formula	symmetry	system	method	remark	result	measured
La2VZnN	P4/mmm	-	DFT-r2SCAN	-	average partial charge on lanthanum by Bader partitioning 1.27 e; average partial charge on vanadium by Bader partitioning 0.40 e; average partial charge on zinc by Bader partitioning -1.13 e; average partial charge on nitrogen by Bader partitioning -1.81 e	-
Y3Cu3Zn intermetallic	No. 12	-	DFT-r2SCAN	-	Vzz at the Zn nucleus 3.92 ×10²¹ V/m²; ηQ(Zn) 0.44; absolute value of eQV_zz/h at the zinc nucleus 11.6 MHz; highest ν_NQR(Zn) 3.36 MHz	-
RhMn3Ag2 intermetallic	No. 38	-	PET-OMat-S (machine-learned potential)	not the ground state	heat of formation 0.2 eV per atom	-
cerium beryllium scandium nitride CeBeSc2N4	No. 63	-	DFT-HSE06	-	calculated bandgap 0.9 eV	-
AsN4S4F5	No. 11	-	r²SCAN+rVV10 shifted to the HSE06 gap	-	calculated absorption threshold measured from the band-gap energy 0.46 eV; optical absorption edge at 10 μm⁻¹ (direct transitions only) 2.67 eV; direct absorption coefficient at 589 nm 0.00 per μm; photovoltaic efficiency limit of a 0.5 μm film from direct optical transitions 7.9 %	-
heazlewoodite (trinickel disulphide)	-	-	DFT-r2SCAN	-	heat of formation -0.4 eV per atom	formation enthalpy -210 kJ/mol
EuY3(PO4)4	No. 8	-	DFT-r2SCAN	-	average partial charge on europium by Bader partitioning 2.24 e; average partial charge on yttrium by Bader partitioning 2.35 e; average partial charge on phosphorus by Bader partitioning 3.88 e; average partial charge on oxygen by Bader partitioning -1.55 e	-
calcium gallium arsenide Ca5Ga2As6	No. 55	Te_{As} defect, 4h site at (0.16, 0.1, 0.5)	DFT-HSE06	further charges may be stable	trap level Et − Ev (+1/-1) 0.62 eV; trap depth Ec − Et (+1/-1) 0.08 eV	-
Mg4Mn5Te3O18	No. 15	-	DFT-HSE06	-	calculated minimum vertical gap between the valence and conduction bands 2.62 eV; calculated Eg^SOC 2.62 eV	-
strontium tin oxide	No. 167	-	DFT-r2SCAN	has imaginary modes	ωLO,max 745 cm-1	-
ScAl7 intermetallic	No. 225	-	DFT-r2SCAN	-	bulk elastic modulus 90 GPa	-
ferrous orthotitanate	No. 74	-	AM05	in the model cell's axes, which needn't be the real crystal's	stiffness matrix element C11 215 GPa; stiffness matrix element C12 129 GPa; stiffness matrix element C13 138 GPa; stiffness matrix element C33 225 GPa; stiffness matrix element C44 46.8 GPa; stiffness matrix element C66 34.0 GPa	-